DFT results

1. tetragonal Gd₂NF₃ (P4̄m2): harmonic phonons (r2SCAN, with PBEsol's Born charges) ratio of the lowest phonon gap's upper edge to its lower (1 if there is no gap) by r2SCAN 1, zero-point energy by r2SCAN 48.7 meV per atom, vibrational entropy at 298 K by r2SCAN 152.4 J/(mol K), harmonic heat capacity at 298 K by r2SCAN 128.4 J/(mol K)
2. C14 ZrOs₂: DFT-PBEsol lowest optical phonon at the zone centre (negative if imaginary) 60.25 cm⁻¹, mean linear thermal expansion coefficient at 300 K 6.279 10⁻⁶/K, mean Grüneisen parameter at 300 K 2.201, heat capacity at constant pressure at 300 K 74.61 J/(mol K), entropy at 298.15 K 113.16 J/(mol K)